Simulation summary

Formula, Space group, Theory, Result
Rb3OBr, Pm-3m, DFT (PBEsol), unit cell volume (5 atoms) 162.0 Å³; volume per atom 32.40 Å³
orthorhombic CaPdCu, Imma, HSE12s, unit cell volume 221.6 Å³; number of atoms in the cell 12
cubic Ba3CdO4, Pm-3m, DFT (PBE), unit-cell volume 163.2 Å³; number of atoms in the cell 8
WZ InP, -, SevenNet-l3i5 (machine-learned potential), volume of the conventional unit cell (4 atoms) 105.8 Å³